Simulation summary

## Mg2SnSiN4 in I-4
PET-OMAD-S (machine-learned potential) results
shear modulus (Hill average): 70.70 GPa
Young's modulus (Hill average): 182.9 GPa
elastic constant C11: 220.6 GPa
elastic constant C12: 101.8 GPa
elastic constant C13: 127.1 GPa
elastic constant C33: 175.6 GPa